{"formula": "Al2PtPd", "sg": "P4/mmm", "xc": "HSE06 hybrid DFT", "volume of the conventional unit cell [Å³]": 57.22, "number of atoms in the cell": 4, "volume per atom [Å³]": 14.30}
{"formula": "Li3MgAlTe2Se2", "sg": "P2_1/c", "xc": "r²SCAN+rVV10", "cell volume V (Z = 4) [Å³]": 817.9}
{"formula": "TaMo2S6", "sg": "Cm", "xc": "rVV10", "unit-cell volume (Z = 2) [Å³]": 339.4}
{"formula": "TiMo8", "sg": "I4/mmm", "xc": "HISS", "unit cell volume (18 atoms) [Å³]": 275.8}
{"formula": "Ti2IrRhCo2Al2", "sg": "P-4m2", "xc": "DFT (PBEsol)", "unit-cell volume [Å³]": 104.6, "number of atoms in the cell": 8}
{"formula": "Mg3HfTi2Ir3Ga3", "sg": "Imm2", "xc": "r2SCAN meta-GGA", "unit cell volume (Z = 2) [Å³]": 368.3}
{"formula": "Ti2W5", "sg": "Fmmm", "xc": "EAM (force field)", "unit cell volume [Å³]": 457.7, "number of formula units Z": 4}
{"formula": "WMo2VS8", "sg": "Pmm2", "xc": "GFN1-xTB (tight binding)", "volume of the unit cell (12 atoms) [Å³]": 201.5, "volume per atom [Å³]": 16.79}
{"formula": "Hf4RuN5", "sg": "I4/mmm", "xc": "DFT (PBE)", "unit cell volume (Z = 2) [Å³]": 228.5}
{"formula": "SnV4Se8", "sg": "C2/m", "xc": "r2SCAN meta-GGA", "unit cell volume (26 atoms) [Å³]": 593.8, "volume per atom [Å³]": 22.84}
{"formula": "rhombohedral cadmium metastannate", "xc": "MACE-MPA-0 (machine-learned potential)", "cell volume V (hexagonal axes) [Å³]": 405.8, "number of atoms in the cell": 30}
{"formula": "LiPaSnSe4", "sg": "Imma", "xc": "r²SCAN+rVV10", "volume of the conventional unit cell [Å³]": 808.6, "number of atoms in the cell": 28}
{"formula": "C14 FeBe2", "xc": "r2SCAN meta-GGA", "volume of the unit cell (12 atoms) [Å³]": 103.4}
{"formula": "V9MoW", "sg": "Cm", "xc": "r2SCAN meta-GGA", "volume of the unit cell [Å³]": 302.2, "number of atoms in the cell": 22}
{"formula": "TeAsCl", "sg": "P3m1", "xc": "DFT-LDA", "unit-cell volume (3 atoms) [Å³]": 75.31}
{"formula": "AgSnAs", "sg": "R-3m", "xc": "rev-vdW-DF2", "unit cell volume (hexagonal axes) [Å³]": 422.9, "number of atoms in the cell": 18}